First-principles data

According to r2SCAN meta-GGA, La3Mg7Ir4 (C2/m) has a width of the hyperbolic region of 0.00 eV and an absorptive part ε2 of the interband dielectric function averaged from 800 to 2500 nm of 44.

According to r2SCAN + SOC, silver beryllium tin sulfide (Ag2BeSnS4) (I-4, tetragonal) has a 900 K intrinsic carrier concentration of 1.7e+16 per cm³.

At the HSE06 hybrid DFT level, the (F_O–B_Mg) defect complex in magnesium oxide (remark: B_Mg–F_O can rearrange into a lower defect; some electrons of B_Mg(-2) may be the host's own) shows a complex binding energy (Fermi energy at the conduction band edge, positive if bound) of 1.87 eV.

According to r2SCAN+rVV10, Ag5AsSe4 (P1) has an elastic stiffness C44 of 12.3 GPa, an elastic stiffness C55 of 11.5 GPa, an elastic stiffness C66 of 11.5 GPa, an elastic stiffness C14 of 0.0 GPa, an elastic stiffness C15 of -6.5 GPa and an elastic stiffness C16 of -0.8 GPa.

According to HSE06 + SOC, electrons in GaNbO4 (Pnc2) has a thermoelectric power at 300 K and a carrier density of 1e+18 cm⁻³ of -760 uV/K, a thermoelectric power at 300 K and a carrier density of 1e+19 cm⁻³ of -562 uV/K, a thermoelectric power at 300 K and a carrier density of 1e+20 cm⁻³ of -367 uV/K and a thermoelectric power at 300 K and a carrier density of 1e+21 cm⁻³ of -187 uV/K.

According to HSE06 + SOC, electrons in Ca3Ta4O12F2 (R-3m) has a thermoelectric power at 300 K and a carrier density of 1e+18 cm⁻³ of -512 uV/K, a thermoelectric power at 300 K and a carrier density of 1e+19 cm⁻³ of -321 uV/K, a thermoelectric power at 300 K and a carrier density of 1e+20 cm⁻³ of -170 uV/K and a thermoelectric power at 300 K and a carrier density of 1e+21 cm⁻³ of -70 uV/K.

According to r2SCAN+U, HfFeSbO6 (P4_2nm, tetragonal) (at a temperature of 600 K) has a cubic anharmonic force as a percentage of the harmonic force at classical thermal displacements of 19, a four-phonon share of heat-carrying phonon scattering in per cent of 7 and a percentage of lattice thermal conductivity from wave-like tunnelling of 12.

According to r2SCAN meta-GGA, Sc4RuIr2 (R-3m) has a maximum ρλ over the transport axes of 24.1 ×10⁻¹⁶ Ω m².

At the r2SCAN meta-GGA level, zirconium titanium arsenide (Zr2TiAs2) (P4/mbm, tetragonal) shows an elastic stiffness C11 of 211 GPa, an elastic stiffness C12 of 80.9 GPa, an elastic stiffness C13 of 102 GPa, an elastic stiffness C33 of 221 GPa, an elastic stiffness C44 of 86.3 GPa and an elastic stiffness C66 of 84.2 GPa.

At the r2SCAN meta-GGA level, a random alloy of W0.25Cr0.75B (I41/amd) shows a formation energy per atom of -0.4 eV per atom.

According to DFT (PBEsol), RePtFe2 intermetallic (C2/m, monoclinic) (remark: not the ground state) has a theoretical density of 16.49 g/cm^3, an avg. NN distance rNN of 2.489 Å, a lattice parameter a of 8.332 Å, a length of lattice vector b of 5.320 Å, a unit-cell parameter c of 6.082 Å and an angle between the a and c axes of the conventional cell of 132.5 °.

According to r2SCAN meta-GGA, HfAu4 intermetallic (I4/m, tetragonal) has a Re εr at 633 nm wavelength of -3.1 and an ε2 at 633 nm of 28.

At the r2SCAN+rVV10 level, rubidium thallium indium chloride (RbTl2InCl6) (R-3, rhombohedral) shows a mh* (ab plane) of 1.9 m_0 and a hole eff. mass (c direction) of 3.9 m_0.

At the LDA (VWN) level, TaW3Nb2 intermetallic (Cmm2, orthorhombic) shows a density of states within about 0.2 eV of the Fermi energy of 0.709 states/eV per atom.

According to r2SCAN+rVV10, the (100) face of Ca2ScHfBi4 intermetallic (P2/m, monoclinic) (top layer Bi, then CaSc) has an E_vac − EF of 5.0 eV.

At the r2SCAN+rVV10 with HSE06 band edges level, TiN(100) (Fm-3m) on Li2AgSb(100) (F-43m) (remark: this method failed a lab check: a barrier's change between two metals on one substrate) shows an n-SBH of 0.907 eV and a p-SBH of -0.241 eV.

At the r2SCAN+rVV10 with HSE06 band edges level, a WS2/MoSSe van der Waals heterostructure shows a conduction band offset of WS2 with respect to MoSSe of -0.138 eV.

At the r2SCAN+U level, NiBaTeO6 (P312, trigonal) shows a 5p orbital population per Te atom (occupied states) of 1.2, a normalized first moment of the occupied Te 5p projected density of states about the VBM of -4.83 eV, a 2p orbital population per O atom (occupied states) of 5.0 and a normalized first moment of the occupied O 2p projected density of states about the VBM of -2.16 eV.

At the r2SCAN+rVV10 level, the (111) face of NaCl-type manganese telluride (top layer half a plane of Mn, then Te) shows a change in distance of the outermost Mn atoms from the slab midplane on relaxation of -2.36 Å.

According to PET-OMat-S (machine-learned potential), potassium lithium tin selenide (K2Li2SnSe4) (C2/m, monoclinic) (remark: without LO-TO splitting) has a highest phonon wavenumber at q = 0 (without LO–TO splitting) of 407 cm⁻¹.

According to RPA@r2SCAN, TiP-type zirconium monoarsenide (P6_3/mmc, hexagonal) (initial space group P63/mmc) (remark: doubtful: it includes the strain energy of another functional's geometry) has a formation energy per atom of -1.2 eV per atom.

According to r2SCAN + SOC, titanium vanadium sulfide (TiV2S4) (C2/m, monoclinic) has a m_orb(V) for M ∥ b of -0.025 Bohr magnetons.

At the r2SCAN with HSE06 band edges level, N on O's site in PbTeO3 (P41) (site 4a at 0.06 0.88 0.95) shows a zero-phonon line (ZPL) for electron capture at q = 0 of 2.47 eV, a relaxation energy for electron capture in charge state 0 of 1.11 eV, an average phonon energy for electron capture in charge state 0 of 36 meV, a lower limit on the Huang–Rhys factor for electron capture by a center of charge 0 of 30.7, a classical energy barrier to non-radiative electron capture by the defect in charge state 0 of 0.42 eV and a free-to-bound emission peak (radiative electron capture, initial q = 0) of 1.36 eV.

According to HSE06 hybrid DFT, the (010) face of scandium(III) telluride (Immm, orthorhombic) (film thickness 14.4 Å) has an E_surf of 0.3 J m-2.

According to r2SCAN meta-GGA, the (101) face of magnesium platinum germanide (MgPt7Ge2) (I4/mmm, tetragonal) (top layer half a plane of Pt, then Pt and Ge) has an E_vac − EF of 5.0 eV.

According to r2SCAN meta-GGA, strontium iridium nitride (Sr2IrN2) (I4/mmm, tetragonal) has a D(EF) with spin-orbit interaction of 0.45 per eV per atom.

At the DFT (PBEsol) level, the V_Fe⁰ defect (next to 7 Al and 5 Fe) in Fe3Al4 intermetallic (C2/m, monoclinic) (supercell of 42 atoms) shows an average outward displacement of the defect's nearest neighbors of -0.035 Å and a greatest distance moved by any host atom of 0.205 Å.

At the r2SCAN+rVV10 and r2SCAN level, C10H24BrN2NaO5 (C2, monoclinic) shows a maximum e33 over all directions of 0.24 C m⁻², a hydrostatic charge coefficient dh (absolute value) of 5.2 pC/N, a largest squared thickness coupling factor of 5.6 %, a maximum effective transverse piezoelectric coefficient e31,f of 0.21 C m⁻² and a max. energy harvesting FoM of 1.1 GPa.

According to MACE-MPA-0+D3(BJ) (machine-learned potential), the Mg_Zn defect (site 1 of 2) in mercury zinc sulfide (HgZn2S3) (R3m, rhombohedral) (sublattice concentration 1/8) has a ΔE_sub of -1.3 eV.

At the r2SCAN with HSE06 band edges level, the Be_B defect in Lu3B5O12 (Pmna, orthorhombic) (8i site, fractional coordinates 0.2, 0.47, 0.85, growth regime where this defect forms most readily) (remark: further charges may be stable) shows a defect formation energy at the valence band maximum (q = 0) of 1.51 eV and a defect formation energy at the valence band maximum (q = -1) of 2.87 eV.

According to r2SCAN meta-GGA, Hf2ZrTiN4 (Pmm2) has a formation energy per atom of -1.9 eV per atom.

According to r2SCAN meta-GGA, titanium palladium germanide (TiPd5Ge) (P4/mmm, tetragonal) has a phonon energy ħω below which 50% of the resistivity ρ(77 K) arises of 15 meV.